Simulation summary

Task: estimate the r2SCAN+U result for monoclinic BaErFe4O7 [C2, No. 5].
Answer: net moment without 4f moments 0.00 μB per formula unit